Within r2SCAN+U, Ni₁₅O₁₆ [I4/mmm, tetragonal] is found to have a volume of 9.3 Å³ per atom.
Within r2SCAN+U, Na₂Ni₂PtO₆ [C2/m, monoclinic] is found to have a mean Bader basin volume (Na) of 8.0 Å³, a mean Bader basin volume (Ni) of 7.9 Å³, a mean Bader basin volume (Pt) of 12.8 Å³ and a mean Bader basin volume (O) of 13.1 Å³.
Within DFT-r2SCAN, Y₂AlSiC [P2₁/m, monoclinic] is found to have a permittivity at 633 nm (ε1) of 6.4 and a permittivity at 633 nm (ε2) of 16.
Y₃Co₂Ga [P4/mmm, tetragonal] (biaxially strained by -2.25% in the (001) plane) was studied in SevenNet-l3i5 (machine-learned potential), where its lowest optical phonon at the zone centre (negative if imaginary) equals 25.82 cm⁻¹.
Within r2SCAN+rVV10, a cubic AlP (110)/cubic SiGe (110) stack is found to have a work of separation of 2.54 J/m², a shortest distance across of 2.30 Å and an interface dipole of -0.38 eV.
a tetragonal TiAl₃ (101)/orthorhombic InSbS₃ (001) stack was studied in r2SCAN+rVV10, where its shortest distance across equals 2.30 Å and its interface dipole equals 0.147 eV.
Within DFT-PBEsol, phosphorus substituting for carbon (PC) (site 1 of 2) in TaNb₂C₃ [C2/m, monoclinic] (substituted fraction x = 1/18) is found to have a density of states within about 0.4 eV of the Fermi level of 0.348 states/eV per atom.
Within DFT-r2SCAN, Y₄MnOS₆ [P6₃mc, hexagonal] is found to have a hole mass (in the ab plane) of 2.7 m_e and a hole mass (along c) of 1.8 m_e.
Cd4Hg2STe5 [P3m1] (+1% biaxial strain in the (0001) plane) was studied in PET-OMAD-S (machine-learned potential) (remark: without LO-TO splitting), where its top optical phonon equals 262 cm⁻¹.
VAs2 [I4/mmm] was studied in PET-OMat-S (machine-learned potential), where its elastic constant C44 equals 58.02 GPa, its Poisson's ratio (Hill average) equals 0.295, its longitudinal speed of sound in a polycrystal equals 5.104 km/s, its transverse speed of sound in a polycrystal equals 2.754 km/s and its elastic Debye temperature equals 366.8 K.
Within DFT-r2SCAN, NaLa₁₀Ni₂Ru₈Si₈O [Amm2, orthorhombic] is found to have a density of 6.46 g/cm³, an energy above competing phases of 41 meV/atom, a cohesive energy of 5.55 eV/atom and a states at Fermi level of 0.49 per eV per atom.
Within DFT-r2SCAN, LaMn4Al8 [I4/mmm] is found to have a net moment of 0.00 μB per atom.
Within r2SCAN+rVV10, RbAtCl₄ [I4/mcm, tetragonal] is found to have an electron mass (in the ab plane) of 1.6 m_e and an electron mass (along c) of 1.1 m_e.
FrIF₆ [R3̄, rhombohedral] was studied in DFT-r2SCAN, where its electron mass (in the ab plane) equals 3.0 m_e and its electron mass (along c) equals 4.0 m_e.
W (110) on a polar orthorhombic hafnia-structured ZrO₂ (110) substrate was studied in r2SCAN+rVV10 with HSE06 band edges, where its electron barrier equals 1.73 eV.
Within r2SCAN with HSE06 band edges, the copper vacancy (VCu) in stannite copper zinc germanium sulfide is found to have a transition level above valence band (0/-1) of 0.09 eV and a transition level below conduction band (0/-1) of 1.55 eV.